crystal  space group  case  theory  remark  result
trigonal Sr₆ZnBi₂  P31m  neutral Sr vacancy (11-fold site), 27 atoms/cell  HSE03  doubtful: the average over energy may be far from the value at the Fermi level itself, and can even change the other way  density of states within about 0.4 eV of the Fermi level 0.348 states/eV per atom
cubic iron  Fm3̄m  -  HSE06  doubtful  density of states within about 0.4 eV of the Fermi level 0.913 states/eV per atom
Hf2Ru6C  Fm-3m  B substituting for C, 1 in 4  HSE06  -  density of states within about 0.4 eV of the Fermi level 0.611 states/eV per atom
B2 NiMn  Pm3̄m  -  PBEsol  -  density of states within about 0.4 eV of the Fermi level 0.803 states/eV per atom; spin polarisation near the Fermi level -40.90 %; largest spin moment on one atom 3.425 μB
B2 PdCu  -  Pt-on-Cu substitution, 1 in every 16 substituted  r2SCAN  doubtful  density of states within about 0.4 eV of the Fermi level 0.927 states/eV per atom
monoclinic Sc₃Ni₇P₄  C2/m  -  PBEsol  -  density of states within about 0.4 eV of the Fermi level 0.603 states/eV per atom
tetragonal Au₃Ag₁₂Cu  P4/mmm  Pd-on-Ag substitution (site 1 of 5), 1 in every 24 substituted  r2SCAN+SOC  -  density of states within about 0.4 eV of the Fermi level 0.298 states/eV per atom
EuPdP  P63/mmc  -  PBEsol  -  density of states within about 0.4 eV of the Fermi level 2.482 states/eV per atom; spin polarisation near the Fermi level 87.71 %; largest spin moment on one atom 6.625 μB
cubic Ni₂GeS₄  Fd3̄m  ε_biax = +3% in the (001) plane, all other strains zero  PBEsol  -  density of states within about 0.4 eV of the Fermi level 0.697 states/eV per atom; energy relative to the unstrained cell 17.87 meV/atom; mean in-plane stress, positive in tension 5.388 GPa
In5GaP6  C2/m  -  PBEsol  -  density of states within about 0.4 eV of the Fermi level 0.393 states/eV per atom
monoclinic Ca₂LaYAl₄Si₄  C2/m  -  r2SCAN+SOC  -  density of states within about 0.4 eV of the Fermi level 0.382 states/eV per atom; energy of mixing from CaLaAl2Si2 and CaYAl2Si2 in the P-3m1 structure 6.121 meV/atom
hexagonal Ba₂Cu₆P₃  P6̄2m  -  r2SCAN+SOC  -  density of states within about 0.4 eV of the Fermi level 0.225 states/eV per atom
orthorhombic divanadium carbide  Pnma  -  optB86b-vdW  -  density of states within about 0.4 eV of the Fermi level 0.582 states/eV per atom
tetragonal La₅Ga₄Al  P4/mmm  neutral Ga vacancy (site 1 of 2), 40 atoms/cell  vdW-DF3-opt1  -  density of states within about 0.4 eV of the Fermi level 0.777 states/eV per atom
tetragonal Pd₁₂Au₃Sb  P4/mmm  Pt-on-Au substitution (site 1 of 2), 1 in every 6 substituted  vdW-DF2  -  density of states within about 0.4 eV of the Fermi level 1.151 states/eV per atom
orthorhombic Ru₃Co₂NiCu₂  C222  Pt-on-Co substitution (site 2 of 2), 1 in every 8 substituted  r2SCAN  -  density of states within about 0.4 eV of the Fermi level 1.004 states/eV per atom; spin polarisation near the Fermi level -17.34 %; net spin moment of the cell 22.95 μB; largest spin moment on one atom 1.959 μB
HfTiGe  P4/nmm  -  r2SCAN-L  -  density of states within about 0.4 eV of the Fermi level 0.760 states/eV per atom
tetragonal Ni₂AuCuIn₈  P422  -  HSE06  -  density of states within about 0.4 eV of the Fermi level 0.372 states/eV per atom
rhombohedral PdPt₂Sb₂  R3̄m  -  PBEsol  -  density of states within about 0.4 eV of the Fermi level 0.383 states/eV per atom
Hf2AlGe4  P-4m2  Zn substituting for Al, 25% Zn  r2SCAN-L  -  density of states within about 0.4 eV of the Fermi level 0.310 states/eV per atom
HfTa5W6  Immm  -  r2SCAN  -  density of states within about 0.4 eV of the Fermi level 0.859 states/eV per atom
monoclinic PdZrMoSe₆  Cm  neutral Se vacancy (site 4 of 6), 27 atoms/cell  r2SCAN+rVV10  -  density of states within about 0.4 eV of the Fermi level 0.315 states/eV per atom
La2Al2Ge  Cmcm  neutral Ge interstitial, 30-atom cell  r2SCAN  -  density of states within about 0.4 eV of the Fermi level 0.547 states/eV per atom
hexagonal ThCd₂  P6/mmm  -  PBEsol  -  density of states within about 0.4 eV of the Fermi level 0.764 states/eV per atom
tetragonal LaNb₂Ru₃  P4/mmm  -  r2SCAN  -  density of states within about 0.4 eV of the Fermi level 0.602 states/eV per atom
Ti3IrRh2  P4/mmm  -  r2SCAN+D3(BJ)  -  density of states within about 0.4 eV of the Fermi level 0.959 states/eV per atom
tetragonal Y₂RhAl₈  P4/mmm  Zn-on-Al substitution (site 3 of 3), Zn doping level: 3.12%  r2SCAN  -  density of states within about 0.4 eV of the Fermi level 0.276 states/eV per atom
cubic Ba₂NbMoO₆  Fm3̄m  Cr-on-Mo substitution, 1 in every 4 substituted  HSE06  -  density of states within about 0.4 eV of the Fermi level 0.007 states/eV per atom; net spin moment of the cell 12 μB; largest spin moment on one atom 2.641 μB
rhombohedral Ca₃TaNb₃N₈  R3̄m  -  HSE06  -  density of states within about 0.4 eV of the Fermi level 0.201 states/eV per atom
monoclinic Ag₁₀InSn  C2/m  biaxially strained by +1.5% in the (001) plane  TM  doubtful  density of states within about 0.4 eV of the Fermi level 0.271 states/eV per atom
Zr2Nb2FeCo  P4212  -  MS1  -  density of states within about 0.4 eV of the Fermi level 1.114 states/eV per atom
1T-niobium disulfide  -  Zn-on-Nb substitution, 1 in every 9 substituted  rVV10  -  density of states within about 0.4 eV of the Fermi level 0.472 states/eV per atom